When tetragonal In2ScTi5Ag4 (No. 139) is calculated with HISS (remark: doubtful), the volume of the unit cell (24 atoms) is 458.0 Å³.

We ran PBEsol on cubic CoAgAl2 (No. 225) and found that its volume of the unit cell is 216.0 Å³ and its number of atoms in the cell is 16.

We ran HSE06 on tetragonal ordered Mg0.4Cd0.6S (No. 119) and found that its volume of the unit cell is 486.4 Å³, its number of atoms in the cell is 20 and its volume per atom is 24.32 Å³.

We ran r2SCAN+rVV10 on low-BaSi2O5 and found that its volume of the unit cell (32 atoms) is 474.9 Å³.

We ran rev-vdW-DF2 on PtCoO2 delafossite and found that its volume of the unit cell (hexagonal axes) is 125.0 Å³, its number of atoms in the cell is 12 and its volume per atom is 10.42 Å³.

We ran MACE-MPA-0+D3(BJ) (machine-learned potential) on monoclinic C16H8Br2N2O2 (No. 14) and found that its volume of the unit cell (Z = 2) is 707.9 Å³.

We ran r2SCAN on monoclinic AcPd2Ge2 (No. 15) and found that its volume of the unit cell is 426.8 Å³ and its number of formula units Z is 4.

When anatase-type ZrO2 (No. 141) is calculated with rigid-ion Morse (force field), the volume of the unit cell is 171.0 Å³ and the number of formula units Z is 4.